Calculated properties

Bi4 Mg1 Rh2 (R-3m, rhombohedral) by r2SCAN+rVV10 -> C11 110 GPa, C12 74.0 GPa, C13 66.1 GPa, C33 94.4 GPa, C44 38.4 GPa, C14 -10.6 GPa
Cu6 P5 Sr2 (I4/mmm, tetragonal) by r²SCAN -> C11 187 GPa, C12 48.9 GPa, C13 65.0 GPa, C33 162 GPa, C44 64.3 GPa, C66 40.4 GPa
C12H19BiN2O4S (Pc, monoclinic) by r2SCAN+rVV10 -> C44 4.5 GPa, C55 3.7 GPa, C66 1.7 GPa, C15 3.7 GPa, C25 0.1 GPa, C35 0.4 GPa
Ba2Mn(AsO4)2 (P21/c) by r2SCAN+U -> C44 32.3 GPa, C55 29.7 GPa, C66 19.9 GPa, C15 -1.0 GPa, C25 -1.2 GPa, C35 2.4 GPa
ScHf2ZrN4 (P2/m) by r²SCAN -> C44 196 GPa, C55 194 GPa, C66 175 GPa, C15 -28.7 GPa, C25 29.3 GPa, C35 -2.2 GPa
Cu1 Ir1 Mn1 S4 (Imma, orthorhombic) by r²SCAN -> C44 48.5 GPa, C55 43.2 GPa, C66 40.7 GPa
Cr2 Se6 Ti1 (C2/m, monoclinic) by r2SCAN+rVV10 -> C44 20.9 GPa, C55 23.7 GPa, C66 15.7 GPa, C15 9.2 GPa, C25 0.5 GPa, C35 16.9 GPa
ThTa2O7 (C2/m) by r²SCAN -> C46 -32.6 GPa
Ge2 Mg1 Ni1 (Cmcm, orthorhombic) by r²SCAN -> C44 23.2 GPa, C55 57.1 GPa, C66 25.9 GPa
Ag4 Al1 La2 Zn3 (P-4m2, tetragonal) by r²SCAN -> C11 101 GPa, C12 55.3 GPa, C13 74.5 GPa, C33 84.7 GPa, C44 23.7 GPa, C66 5.7 GPa
Mg2 Mn1 S6 Ti2 (C2/m, monoclinic) by r²SCAN -> C44 44.1 GPa, C55 46.0 GPa
C2 Cs1 Gd1 O6 (P-1, triclinic) by r²SCAN -> C24 9.0 GPa, C25 2.1 GPa, C26 -1.5 GPa, C34 0.1 GPa, C35 -0.2 GPa, C36 -1.4 GPa
sodium cuprate(III) (C2/m, monoclinic) by r²SCAN -> C44 52.0 GPa, C55 24.8 GPa, C66 23.7 GPa, C15 13.4 GPa, C25 8.1 GPa, C35 28.4 GPa
V2Mo2Al (C2/m) by r²SCAN -> C46 3.9 GPa
As2 Sb1 Y1 (Pm, monoclinic) by r2SCAN+rVV10 -> C11 117 GPa, C12 54.4 GPa, C13 10.8 GPa, C22 135 GPa, C23 14.1 GPa, C33 142 GPa
Co3 Ge4 La2 Ru1 (P-4m2, tetragonal) by r²SCAN -> C11 215 GPa, C12 71.1 GPa, C13 76.5 GPa, C33 149 GPa, C44 76.5 GPa, C66 78.8 GPa
Sr6Pt2Au (P-31m) by r²SCAN -> C11 44.2 GPa, C12 20.6 GPa, C13 19.7 GPa, C33 42.5 GPa, C44 13.4 GPa, C15 0.2 GPa
Mg3Ga2Al (Ibam) by r²SCAN -> C44 32.2 GPa, C55 23.0 GPa, C66 36.8 GPa
Ba1 Fe1 N2 (C2/c, monoclinic) by r²SCAN -> C46 3.4 GPa
Co3Fe(PO4)4 (Pm) by r2SCAN+U -> C46 -1.2 GPa
H8 Mo1 N2 O4 (C2/m, monoclinic) by r2SCAN+rVV10 -> C11 67.5 GPa, C12 26.0 GPa, C13 35.8 GPa, C22 40.6 GPa, C23 27.6 GPa, C33 74.4 GPa
BaMgAu2Zn (I-4m2) by r²SCAN -> C11 74.8 GPa, C12 43.3 GPa, C13 46.6 GPa, C33 68.4 GPa, C44 24.9 GPa, C66 15.8 GPa
Zn4Ta2O9 (P-1) by r²SCAN -> C44 52.8 GPa, C55 66.2 GPa, C66 61.8 GPa, C14 13.3 GPa, C15 17.0 GPa, C16 -3.4 GPa
C4H4ILiO5 (P21/c, monoclinic) by r2SCAN+rVV10 -> C11 24.2 GPa, C12 13.0 GPa, C13 16.2 GPa, C22 22.2 GPa, C23 2.1 GPa, C33 72.6 GPa
CaRuN3 (P2/m) by r²SCAN -> C46 -11.7 GPa
Ag2 As1 Se3 (Imm2, orthorhombic) by r2SCAN+rVV10 -> C44 13.9 GPa, C55 10.2 GPa, C66 1.0 GPa
F6 Ge2 Mn1 (C2/c, monoclinic) by r2SCAN+U+rVV10 (remark: elastically unstable) -> C46 -0.3 GPa
Fe4 Ni3 O24 P6 (P-1, triclinic) by r2SCAN+U -> C44 53.5 GPa, C55 58.8 GPa, C66 57.3 GPa, C14 -9.8 GPa, C15 -11.5 GPa, C16 3.8 GPa
Ni4 Sn2 Sr1 (I4/mcm, tetragonal) by r²SCAN -> C11 170 GPa, C12 66.8 GPa, C13 81.1 GPa, C33 210 GPa, C44 41.3 GPa, C66 17.5 GPa
Au1 Pt3 Zn4 (P4/mmm, tetragonal) by r²SCAN -> C11 270 GPa, C12 118 GPa, C13 151 GPa, C33 202 GPa, C44 60.4 GPa, C66 54.5 GPa
Au3 Cu2 (Immm, orthorhombic) by r²SCAN -> C44 70.5 GPa, C55 45.5 GPa, C66 59.2 GPa
Y3Pt2In3 (P-62m) by r²SCAN -> C11 136 GPa, C12 70.8 GPa, C13 68.0 GPa, C33 112 GPa, C44 53.6 GPa